Cs2FeCrS4 [Fddd]
functional: r²SCAN+rVV10 shifted to the HSE06 gap
zero-frequency electronic refractive index: 2.20
high-frequency dielectric constant: 4.82
real refractive index (589 nm): 2.44
birefringence Δn at long wavelengths: 0.412
birefringence (λ = 589 nm): 0.576
lowest photon energy with direct absorption coefficient α_dir ≥ 1 μm⁻¹: 2.04 eV

silver bismuth selenide [P-3m1]
functional: r²SCAN+rVV10 shifted to the HSE06 gap
zero-frequency electronic refractive index: 4.14
high-frequency dielectric constant: 17.1
real refractive index (589 nm): 5.50
birefringence Δn at long wavelengths: 0.007
birefringence (λ = 589 nm): 0.554
lowest photon energy with direct absorption coefficient α_dir ≥ 1 μm⁻¹: 1.39 eV

Pu3TlCs2O12 [C2/m]
functional: r²SCAN shifted to the HSE06 gap
zero-frequency electronic refractive index: 2.14
high-frequency dielectric constant: 4.56
real refractive index (589 nm): 2.39
birefringence Δn at long wavelengths: 0.031
birefringence (λ = 589 nm): 0.185
lowest photon energy with direct absorption coefficient α_dir ≥ 1 μm⁻¹: 2.20 eV

Ba3Fe2O8 [C2/m]
functional: r²SCAN+U shifted to the HSE06 gap
zero-frequency electronic refractive index: 2.25
high-frequency dielectric constant: 5.08
real refractive index (589 nm): 2.64
birefringence Δn at long wavelengths: 0.138
birefringence (λ = 589 nm): 0.559
lowest photon energy with direct absorption coefficient α_dir ≥ 1 μm⁻¹: 1.93 eV

C12H8Ag2N4 [C2/c]
functional: r²SCAN+rVV10 shifted to the HSE06 gap
zero-frequency electronic refractive index: 2.04
high-frequency dielectric constant: 4.17
real refractive index (589 nm): 2.16
birefringence Δn at long wavelengths: 0.401
birefringence (λ = 589 nm): 0.511
Vd: 10

Bi3TeO9B [P6_3]
functional: r²SCAN shifted to the HSE06 gap + SOC
zero-frequency electronic refractive index: 2.20
high-frequency dielectric constant: 4.83
real refractive index (589 nm): 2.29
birefringence Δn at long wavelengths: 0.020
birefringence (λ = 589 nm): 0.030
Vd: 18

ordered Sn0.5Si0.5Se2 [P-42c]
functional: r²SCAN+rVV10 shifted to the HSE06 gap
zero-frequency electronic refractive index: 2.65
high-frequency dielectric constant: 7.00
real refractive index (589 nm): 2.90
birefringence Δn at long wavelengths: 0.091
birefringence (λ = 589 nm): 0.180
lowest photon energy with direct absorption coefficient α_dir ≥ 1 μm⁻¹: 1.48 eV

ScKFr2Br6 [Fm-3m]
functional: r²SCAN+rVV10 shifted to the HSE06 gap
zero-frequency electronic refractive index: 1.76
high-frequency dielectric constant: 3.11
real refractive index (589 nm): 1.80
Vd: 29
lowest photon energy with direct absorption coefficient α_dir ≥ 1 μm⁻¹: 4.89 eV
calculated absorption onset relative to the band gap: 0.20 eV